First-principles data

formula; space group; system; functional; remark; result
Li2PdH5; Cmcm; -; r²SCAN; -; "plasma energy ħω_p 4.13 eV; vF,rms 12.9 ×10⁵ m/s; product of resistivity and mean free path 37.6 ×10⁻¹⁶ Ω m²; smallest intraband plasma frequency 0.40 eV; largest principal value of ωp 7.12 eV; resistivity–mean free path product along the best axis 12.7 ×10⁻¹⁶ Ω m²"
ordered PtS₀.₂₅Se₁.₇₅; P3m1; neutral selenium vacancy (site 4 of 7), 36-atom host supercell, chemical potentials taken from the elemental phases; rVV10; -; defect formation enthalpy ΔHf 1.67 eV
In2AlCrO6; R3; -; r2SCAN+U; -; "energy above the ground-state hull 53 meV atom⁻¹; density 6.34 g/cm³"
MgZn3Se4; P-43m; -; PET-OMAD-S (machine-learned potential); -; E_f -0.80 eV per atom
Ba3PtO4; P-1; -; HSE06; -; calculated band-gap energy 2.02 eV
Zr₂N₂Te; P-3m1; elements: metals; r2SCAN+rVV10; another defect is cheaper; lowest antisite pair formation energy 10.10 eV
LaAl₂B₂₈; P1; -; r²SCAN; -; "C11 457 GPa; C12 53.7 GPa; C13 72.6 GPa; C22 472 GPa; C23 55.4 GPa; C33 470 GPa"
AgXeF₉; I4/m; -; r2SCAN+rVV10; -; calculated band-gap energy 1.99 eV